First-principles data

Q: What does MACE-MPA-0 (machine-learned potential) give for Sc2TiAlN (scandium titanium aluminum nitride) (space group P4/mmm)?
A: The K0 is 115 GPa.

Task: estimate the DFT (r2SCAN) result for a (110) slab of CsRbAuP (cesium rubidium gold phosphide) (space group Ama2) (12.2 Å thin film).
Answer: vacuum work function 1.87 eV

Q: What does r2SCAN+rVV10 give for Ba6N2Te3 (space group R-3c)?
A: The dNN(Ba–N) is 2.71 angstrom and the dNN(Ba–Te) is 3.58 angstrom.

Task: estimate the r2SCAN+U result for F5Ni3O (space group Pmn21).
Answer: K0 121 GPa

Task: estimate the DFT (r2SCAN) result for intermetallic Pd3Pt (space group I4/mmm).
Answer: Curie point Tc 437 K, mean-field transition temperature TMF 540 K, Curie–Weiss temperature 539 K and width of the magnon spectrum 1010 meV

Q: What does DFT (r2SCAN) give for F5KTe (space group Pbcm)?
A: The frequency of the highest polar LO mode is 630 cm^-1.

Task: estimate the DFT (r2SCAN) result for ZrPdSi (zirconium palladium silicide) (space group Pnma) (remark: metallic, and in good metals electrons carry most of the heat).
Answer: B/G ratio 1.76, vl 6.30 km/s, transverse wave speed cT 3.59 km/s, vm 3.99 km/s, θ_Debye 467 K and κL,min 1.2 W/mK

Q: What does DFT (r2SCAN) give for Tm3Os (space group Pnma)?
A: The K0 is 75 GPa.

Task: estimate the r2SCAN+rVV10 result for AsHgS3Tl (space group Cmce).
Answer: average QTAIM charge of Tl 0.63 e, average QTAIM charge of Hg 0.60 e, average QTAIM charge of As 0.82 e and average QTAIM charge of S -0.68 e

Q: What does DFT (r2SCAN) give for MgTi2O5 (magnesium titanium oxide) (space group Cmcm)?
A: The electron density-of-states effective mass is 2.9 m_e, the CB effective density of states at room temperature is 1.3e+20 cm⁻³, the spacing of the two lowest CBs is 0.30 eV, the hole mass is 2.1 m_e, the mdh* is 3.5 m_e and the effective valence band density of states (300 K) is 1.7e+20 cm⁻³.

Task: estimate the r2SCAN+rVV10 result for CaMg2BiAs (calcium magnesium bismuth arsenide) (space group P3m1) (temp. 300 K).
Answer: 3rd-order/2nd-order force ratio in percent for thermal displacements with classical statistics 20, 100 × τ_4ph⁻¹/τ_total⁻¹ for heat-carrying modes 7 and percentage contribution of tunneling to thermal conductivity 2

Task: estimate the anisotropic Eliashberg theory in r2SCAN result for orthorhombic CMo2.
Answer: Tc (anisotropic Eliashberg, r2SCAN) 7.1 K
In experiments on it, the superconducting temperature is 4 K (orthorhombic).

Q: What does HISS give for Ru2RhNiAl4 (space group Pmm2) (-2% uniaxial strain along [100])?
A: The electronic DOS in a window of about ±0.2 eV centered on the Fermi energy is 0.140 states/eV per atom, the E_strain is 5.620 meV per atom and the longitudinal stress in uniaxial tension (+) or compression (−) is -7.040 GPa.

Task: estimate the hybrid DFT (HSE06) result for CoLiO4Sb (space group Imma).
Answer: calculated direct gap Eg^dir 2.90 eV

Task: estimate the DFT (r2SCAN) result for ErCo2B2 (erbium cobalt boride) (space group I4/mmm).
Answer: mass per unit volume 8.95 g cm⁻³, decomposition energy ΔEd (compound minus competing phases) -38 meV per atom and electronic density of states at the Fermi level N(EF) 0.30 per eV per atom

Task: estimate the DFT (r2SCAN) result for the (010) surface of Ga7AlO12 (space group P-1) (ending in O over Ga, O, Ga, 2 O, Ga, O, Ga, O, O and Al).
Answer: change in distance of the outermost O atoms from the slab midplane on relaxation 0.14 angstrom